formula; space group; case; method; remark; result
LiLaMg2; Cmcm, no. 63; -; r2SCAN with the coupling to phonons; -; Sommerfeld constant γ from r2SCAN 9.53 mJ/(mol K²)
V5Mo3; Cmmm, no. 65; -; DFT (PBEsol); -; room-temperature resistivity 13 μΩ-cm
Fe3Cl8; C2/m; -; hybrid DFT (HSE06); -; computed smallest valence-to-conduction band separation at the same k-point 2.63 eV
Ag4CdSi2S7; Cc, no. 9; -; DFT (r2SCAN); -; "powder d_eff 10.4 pm/V; max. d_SHG (all polarizations parallel) 19.3 pm/V; Miller δ 0.085 pm/V"
Pb4GdSb3O13; R3m, no. 160; 155Gd Mössbauer spectrum; DFT (r2SCAN); -; "gadolinium isomer shift δ_IS (rel. to source in SmPd3 matrix) 0.44 mm/s; quadrupole coupling eQV_zz at the Gd site 5.31 mm/s; Gd-site V_zz 12.1 ×10²¹ V/m²; η of the EFG at Gd 0.00"
Hf3Co2Si3; Cmcm; -; r2SCAN + SOC; -; magnetization due to electron spin 0.13 T
Na2NpMoO6; P2_1/c, no. 14; -; DFT (r2SCAN); -; heat of formation -2.5 eV atom⁻¹
TaW2Cu; Fm-3m, no. 225; -; OFR2; -; V/N 15 Å³ per atom
TiTa2Al2; P4/mbm, no. 127; -; optB88-vdW; -; V/N 17 Å³ per atom
Sr2MgGa4Ge3; P-4m2; -; DFT (r2SCAN); -; "imaginary part of the interband dielectric function at 3 eV 15; imaginary part of the interband dielectric function at 5 eV 5.9"
cubic perovskite BaNbO3; Pm-3m, no. 221; -; DFT (r2SCAN); -; "average self-force constant of Ba 99 N/m; average self-force constant of Nb 373 N/m; average self-force constant of O 164 N/m"
PuICl6; C2/m; -; r2SCAN+rVV10; -; "energy above the convex hull 173 meV/atom; cohesive energy E_c 2.92 eV atom⁻¹; calculated density 3.39 g/cm^3; ΔE_f with SOC -1.330 eV atom⁻¹"
Fe2MnSb; Fm-3m, no. 225; -; DFT (r2SCAN); -; "optical dielectric constant (real part, 633 nm) 4.1; Im(ε) at 633 nm 20"
TiIrGeSi; Cmmm, no. 65; -; r2SCAN+SOC; doubtful: it includes the strain energy of another functional's geometry; heat of formation -0.3 eV atom⁻¹
Sr4Cu2O7; P2_1/c, no. 14; -; derived from AMSET without the carriers' screening of phonons (r2SCAN's bands fitted to HSE06's, with spin-orbit coupling), and from the phonons' Boltzmann equation (r2SCAN+U); -; p-type zT_max at 300 K using the computed κ_lat 0.0211
URh2Ge2; I4/mmm, no. 139; -; DFT (r2SCAN); -; V/N 18 Å³ per atom
Cs2CdZrS4; Fddd, no. 70; -; r2SCAN+rVV10; -; "energy above the convex hull 77 meV/atom; cohesive energy E_c 4.10 eV atom⁻¹; calculated density 3.69 g/cm^3"
LiRh2Al; Fm-3m; -; GAM; -; frequency of the lowest Γ-point optical mode (negative values denote imaginary frequencies) 189.2 cm⁻¹
SrMg2S3; P-3m1, no. 164; Al replacing Mg; r2SCAN with HSE06 band edges; further charges may be stable; "number of unpaired electrons per defect of charge +1 0.00; number of unpaired electrons per defect of charge 0 1"
Ti3MoGa4; Pmn2_1, no. 31; -; DFT (r2SCAN); -; "Fermi-level DOS projected onto Ti 3d orbitals (per eV per Ti atom) 0.96; Fermi-level DOS projected onto Mo 4d orbitals (per eV per Mo atom) 0.64; Fermi-level DOS projected onto Ga 4s orbitals (per eV per Ga atom) 0.016; Fermi-level DOS projected onto Ga 4p orbitals (per eV per Ga atom) 0.16"
Nb6Mo5W; Imm2, no. 44; -; DFT (r2SCAN); -; "calculated density 10.15 g/cm^3; ⟨d_NN⟩ 2.778 Å; lattice parameter a 4.553 Å; length of lattice vector b 13.63 Å; lattice parameter c 6.439 Å; average distance from W to its 8 nearest neighbors 2.788 Å"
ZrIr2In; I4/mmm, no. 139; -; BLYP; -; heat of formation -0.6 eV atom⁻¹
LiAlSi3; Pnma, no. 62; -; DFT (r2SCAN); -; V/N 19 Å³ per atom
Li7Sn3; P2_1/m, no. 11; -; DFT (r2SCAN); -; "CIELAB lightness 72; CIE a* 1; b* -2; chroma in the CIE L*a*b* colour space 2"
ZnSiO3; Amm2, no. 38; -; DFT (r2SCAN); -; computed electronic band gap 3.5 eV
Al6C3N2; R-3m, no. 166; -; DFT (PBEsol); -; "Hill-averaged shear modulus G_H 105.2 GPa; VRH Young's modulus 262.0 GPa; single-crystal elastic constant C11 318.5 GPa; single-crystal elastic constant C12 130.1 GPa; single-crystal elastic constant C13 63.69 GPa; single-crystal elastic constant C33 387.3 GPa"
Ca5LaMg6; Immm; -; DFT (r2SCAN); -; ρλ product along the least favorable axis 20.7 ×10⁻¹⁶ Ω m²
Cs6BaF8; Fm-3m; -; r2SCAN shifted to the HSE06 gap; -; "energy at which direct absorption first reaches 10 per micrometre 8.73 eV; 589 nm absorption coefficient due to k-conserving transitions 0.00 per μm; ideal solar cell efficiency for a 0.5 μm thick absorber with direct absorption only 0.0 %"
ScPaTiO6; P-31c, no. 163; -; DFT (r2SCAN); -; "electron density-of-states effective mass 5.9 m_0; N_c at 300 K 3.6e+20 per cm³; energy offset of the second conduction band from the first 0.05 eV; m_h* 2.2 m_0; DOS effective mass m*_DOS (holes) 3.3 m_0; valence-band effective DOS at 300 K 1.5e+20 per cm³"
Al2AsSb; P-4m2, no. 115; -1.2% biaxial strain in the (001) plane; DFT (PBEsol); -; "frequency of the lowest Γ-point optical mode (negative values denote imaginary frequencies) 71.38 cm⁻¹; lattice thermal conductivity (κ_xx + κ_yy + κ_zz)/3 at 300 K 36.95 W m⁻¹ K⁻¹; κ_L (⊥ c, 300 K) 37.77 W m⁻¹ K⁻¹; κ_L,c(300 K) 35.30 W m⁻¹ K⁻¹; lattice thermal conductivity (κ_xx + κ_yy + κ_zz)/3 at 300 K with one isotope per element 37.55 W m⁻¹ K⁻¹"
SrGe2O5; P-1, no. 2; holes; HSE06 + SOC; -; "thermoelectric power (TEP) at 900 K with doping of 1e+18 per cubic centimetre 804 uV/K; thermoelectric power (TEP) at 900 K with doping of 1e+19 per cubic centimetre 605 uV/K; thermoelectric power (TEP) at 900 K with doping of 1e+20 per cubic centimetre 407 uV/K; thermoelectric power (TEP) at 900 K with doping of 1e+21 per cubic centimetre 207 uV/K"
Mg2Mn3O8; C2/m, no. 12; -; r2SCAN+U; -; "ratio of bulk modulus to shear modulus 2.76; v_l 6.95 km/s; shear-wave speed c_s 3.43 km/s; mean sound speed 3.85 km/s; Θ_D 530 K; κ_ph,min 1.6 W m⁻¹ K⁻¹"